Computed values

HSEsol run on Ge3Te2S4 (Fdd2) finished: unit cell volume (72 atoms) = 2420 Å³, volume per atom = 33.61 Å³